Calculated properties

According to r2SCAN with HSE06 band edges, O_i in Bi2MgO6 (space group P42/mnm) has a zero phonon line (hole capture at charge +1) of 0.81 eV and a relaxation energy (hole capture at charge +1) of 0.84 eV.

At the r2SCAN+rVV10 shifted to the HSE06 gap level, Sr2ZnTe3 (space group Pnma) shows a refractive index at long wavelengths of 2.58, an electronic permittivity of 6.66, a refractive index at 589 nm of 2.83, a birefringence at long wavelengths of 0.016, a birefringence at 589 nm of 0.021 and an onset of direct absorption at 1 per μm of 2.39 eV.

At the HSEsol level, Cs2MgCdAs2 (space group P-4m2) shows a computed band gap of 1.2 eV.

At the r2SCAN level, SrAgZn11 (space group C2/m) shows an interband ε2 (3 eV) of 11 and an interband ε2 (5 eV) of 3.3.